Computed values

| Formula | Space group | Case | Method | Remark | Result |
|---|---|---|---|---|---|
| Mo₂OF₈ | C2/m | - | r2SCAN+U+rVV10 shifted to the HSE06 gap | - | absorption threshold for vertical transitions at α = 10 μm⁻¹ 1.82 eV; photovoltaic efficiency limit of a 0.5 μm film from direct optical transitions 23.8 % |
| Ca₂Rh₃CuSb₄ | P4̄m2 | - | DFT-r2SCAN | - | DOS(EF) 0.48 per eV per atom |
| BaTa₂O₆ | Pbam | conduction electrons | r2SCAN + spin-orbit coupling | - | S (600 K, doping 1e+18 cm⁻³) -694 uV/K; S (600 K, doping 1e+19 cm⁻³) -496 uV/K; S (600 K, doping 1e+20 cm⁻³) -300 uV/K; S (600 K, doping 1e+21 cm⁻³) -124 uV/K |
| Fm3̄m Au(111) grown on P6₃mc CdSe(0001)A | - | - | r2SCAN+rVV10 | this method failed a lab check: work of separation | interface separation energy 0.83 J/m² |
| MnCo₂CuN | P4/mmm | - | DFT-r2SCAN | - | interband imaginary permittivity ε″ at 0.5 eV 28; interband imaginary permittivity ε″ at 0.75 eV 19; interband imaginary permittivity ε″ at 1 eV 18; interband imaginary permittivity ε″ at 1.25 eV 18; interband imaginary permittivity ε″ at 1.5 eV 18; interband imaginary permittivity ε″ at 2 eV 17 |
| monoclinic ZrO2 | P21/c | vacancy of Zr next to interstitial H | DFT-r2SCAN | the host may rearrange around v_Zr–H_i(+1); the host may rearrange around v_Zr–H_i(0) | (+1/0) CTL above the VBM 0.65 eV |
| Y₂WIr₃ | P6₃/mmc | - | DFT-r2SCAN | - | DOS(EF) 0.81 per eV per atom |
| HfZrO₄ | Pc | Al–Ga defect pair (Al(Zr)–Ga(Hf)), ordered alloy structure | DFT-r2SCAN | the host may rearrange around Al_Zr–Ga_Hf(0) | Eb for (Al(Zr)-Ga(Hf))[0] from Al(Zr)[0] + Ga(Hf)[0] (positive if bound) 0.63 eV |
| P4₂/nmc HfO₂(001) grown on Fm3̄m YN(100) | - | - | r2SCAN+rVV10 | - | interface separation energy 1.47 J/m²; shortest interatomic distance across the interface 2.23 Å; interface dipole potential 1.82 eV |
| Zr₃Ti₂N₅(110) surface | I4/mmm | 8.9 Å thick layer | PET-OMat-S (machine-learned potential) | - | E_surf 1.06 J/m² |
| Zr₂Pt₃ | I4/mmm | - | SCAN+rVV10 | - | electronic DOS in a window of about ±0.2 eV centered on the Fermi energy 0.459 states/eV per atom |
| melt-quenched amorphous tungsten-silicon (80 at.% W and 20 at.% Si) | - | - | DFT-r2SCAN | a learned potential made the glass; not converged | Seebeck coefficient (300 K) -0.9 uV/K |
| PaGeSe | I4/mmm | - | DFT-r2SCAN | - | maximum spin moment within an atomic sphere 0.34 μB |
| TiGeO₄ | Cmmm | neutral Ge-site vacancy (V(Ge)), in the germanium-rich limit | DFT-r2SCAN | - | unrelaxed defect formation energy 12.83 eV; net moment change 2 μB |
| amorphous SnO2 | - | interstitial Cu, mean over sites, Fermi level at the valence band's top, against fcc Cu | DFT-r2SCAN | the same calculation in HSE06 failed its lab check; a learned potential made the glass | formation energy of the +3 charge state -2.66 eV; formation energy of the +2 charge state -2.45 eV; formation energy of the +1 charge state -0.75 eV |
| Y₄PtS₂ | Cmcm | - | DFT-r2SCAN | - | worst-axis resistivity scaling figure of merit ρ0 × λ 63.2 ×10⁻¹⁶ Ω m²; spin polarization P of the electric current -19 % |
| V₆AlGa | P4̄m2 | biaxially strained by -1.5% in the (001) plane | DFT-r2SCAN | - | magnetic moment 0.37 μB/atom |
| CrW₂ | C2/m | in the VW₂ lattice | DFT-r2SCAN | - | frequency of the lowest Γ-point optical mode (negative values denote imaginary frequencies) 118.2 cm^-1 |
| Cu4Cd2TiSnSe4Te4 | Amm2 | - | PET-OMat-S (machine-learned potential) | - | bulk modulus B 50 GPa |
| Rb2Sn2O3 | R-3m | +1.2% shear strain between [1-100] and [0001] | DFT-PBEsol | doubtful | static dielectric constant ε0 10.5 |
| GeC₂N₂Se₂ | P1̄ | - | DFT-HSE06 | - | computed energy gap 2.68 eV |
| C₁₄H₂₀CoSi₂ | P2₁ | - | r2SCAN+rVV10 | - | distance to the convex hull 170 meV/atom; cohesive energy 4.62 eV per atom; volumetric mass density 1.45 g/cm^3 |
| CsRb₂Hf₃Ge₃TaO₁₆ | Cm | - | r2SCANh | - | atomic volume 21.0 Å³ per atom |
| Heusler Ni₂TiGa(100) surface | Fm3̄m | a half-occupied layer of Ni termination above TiGa | DFT-r2SCAN | - | WF 4.41 eV |
| PbHgSe₂ | P3m1 | - | PET-OMAD-S (machine-learned potential) | - | atomic volume 29.0 Å³ per atom |
| cubic perovskite PbTiO₃(211) surface | - | a half-occupied layer of O termination above PbTiO, from the bulk band edges | DFT-r2SCAN | - | conduction band minimum below the vacuum level 4.29 eV |
| CoFeGe₂O₆ | C2/c | for T = 600 K | r2SCAN+U | - | median mean free path of heat carriers 22 nm; median heat-carrier speed 3.2 km/s; median phonon scattering time for heat-carrying modes 5.9 ps |
| Ba₂Ga₃Si | P6/mmm | biaxially strained by -3% in the (112̄0) plane | DFT-HSE06 | - | atomic volume 26.7 Å³ per atom |
| TiWSe₄ | P2/m | - | rVV10 | - | ΔHf -0.64 eV per atom |
| CdZnSe₂ | R3m | for T = 300 K | r2SCAN+rVV10 | - | median mean free path of heat carriers 68 nm; median heat-carrier speed 1.9 km/s; median phonon scattering time for heat-carrying modes 36 ps |
| LaIrGe2Sn | I4mm | - | rev-vdW-DF2 | - | frequency of the lowest Γ-point optical mode (negative values denote imaginary frequencies) 66.29 cm^-1 |
| β-ZnP2 | P21/c | S on P's site, site 4e at 0.38 0.57 0.72 | DFT-HSE06 | - | ZPL energy for electron capture by the +1 charge state 0.75 eV; Franck-Condon shift dFC for capture of an electron by a center of charge +1 0.32 eV; average phonon energy for electron capture in charge state +1 26 meV; Huang–Rhys factor (lower bound) for electron capture in the +1 charge state 12.2; classical activation energy for non-radiative electron capture by a centre of charge +1 0.14 eV; PL band maximum ħω_max for radiative capture of a CBM electron in charge state +1 0.43 eV |